Simulation summary

According to r2SCAN+rVV10, β-CuI in #186 has an rms vibrational amplitude of copper along a single axis at T = 298 K of 0.154 angstrom and an rms vibrational amplitude of iodine along a single axis at T = 298 K of 0.122 angstrom. At the r2SCAN level, rubidium gallium hydride (RbGaH₂) in #62 shows an rms vibrational amplitude of rubidium along a single axis at T = 298 K of 0.159 angstrom, an rms vibrational amplitude of gallium along a single axis at T = 298 K of 0.128 angstrom and an rms vibrational amplitude of hydrogen along a single axis at T = 298 K of 0.202 angstrom.